According to r2SCAN meta-GGA, AgPd6W in P4/mmm, tetragonal has a colour CIELAB (L*) of 86, a colour CIELAB (a*) of 0.00, a colour CIELAB (b*) of 2 and a colour CIELAB (C*) of 2. At the r2SCAN meta-GGA level, AuAgY in I4mm, tetragonal shows a colour CIELAB (L*) of 78, a colour CIELAB (a*) of -2, a colour CIELAB (b*) of 5 and a colour CIELAB (C*) of 5. According to r2SCAN meta-GGA, La2Au3Ga4Al in P-4m2 has a colour CIELAB (L*) of 78, a colour CIELAB (a*) of 2, a colour CIELAB (b*) of 2 and a colour CIELAB (C*) of 3. According to r2SCAN meta-GGA, Ga4Co2Fe in I4/mmm, tetragonal has a colour CIELAB (L*) of 75 and a colour CIELAB (b*) of 1. At the r2SCAN meta-GGA level, Au3GeBi2 in Imm2, orthorhombic shows a colour CIELAB (L*) of 88, a colour CIELAB (a*) of -1, a colour CIELAB (b*) of 1 and a colour CIELAB (C*) of 1. At the r2SCAN meta-GGA level, Pd4Pt3Cu2 in C2/m shows a colour CIELAB (L*) of 88, a colour CIELAB (a*) of 0.00, a colour CIELAB (b*) of 4 and a colour CIELAB (C*) of 4. At the r2SCAN meta-GGA level, Ga2CaSr2 in R-3m, rhombohedral shows a colour CIELAB (L*) of 76, a colour CIELAB (a*) of 1, a colour CIELAB (b*) of 3 and a colour CIELAB (C*) of 3. At the r2SCAN meta-GGA level, pašavaite (Pb2Pd3Te2) shows a colour CIELAB (L*) of 75, a colour CIELAB (a*) of 1, a colour CIELAB (b*) of -3 and a colour CIELAB (C*) of 3. According to r2SCAN meta-GGA, Al4ZnAu3Y2 in P-4m2, tetragonal has a colour CIELAB (L*) of 73, a colour CIELAB (a*) of 2, a colour CIELAB (b*) of -3 and a colour CIELAB (C*) of 3. At the r2SCAN meta-GGA level, Co2BaSi2 in I4/mmm, tetragonal shows a colour CIELAB (L*) of 68, a colour CIELAB (a*) of 4, a colour CIELAB (b*) of -2 and a colour CIELAB (C*) of 5. At the r2SCAN meta-GGA level, Ga3MgSc in Cmcm, orthorhombic shows a colour CIELAB (L*) of 81, a colour CIELAB (a*) of 3, a colour CIELAB (b*) of -2 and a colour CIELAB (C*) of 4. At the r2SCAN meta-GGA level, Ba2Zn17 in R-3m shows a colour CIELAB (L*) of 88, a colour CIELAB (a*) of 0.00, a colour CIELAB (b*) of -1 and a colour CIELAB (C*) of 1. At the r2SCAN meta-GGA level, Mo2V2C3 in C2/m, monoclinic shows a colour CIELAB (L*) of 77, a colour CIELAB (a*) of 1, a colour CIELAB (b*) of 0.00 and a colour CIELAB (C*) of 1. At the r2SCAN meta-GGA level, SnCuDy in P6_3mc, hexagonal shows a colour CIELAB (L*) of 80, a colour CIELAB (a*) of -1, a colour CIELAB (b*) of 8 and a colour CIELAB (C*) of 8. According to r2SCAN meta-GGA, GaIn2Sr in P4/nmm, tetragonal has a colour CIELAB (L*) of 83, a colour CIELAB (a*) of 2, a colour CIELAB (b*) of -3 and a colour CIELAB (C*) of 3. According to r2SCAN meta-GGA, Hf3Zn2Al4 in C2/m has a colour CIELAB (L*) of 74, a colour CIELAB (a*) of 2, a colour CIELAB (b*) of 0.00 and a colour CIELAB (C*) of 2.